When Ni7Al (space group I4/mmm) (+1.5% biaxial strain in (100), no Poisson relaxation) is calculated with PBEsol, the lowest zone-center optical phonon frequency (negative if imaginary) is 143.4 cm-1.
When RbLiTeF6 (space group P312) is calculated with PET-MAD-S 1.6 (machine-learned potential), the lowest zone-center optical phonon frequency (negative if imaginary) is -110.1 cm-1.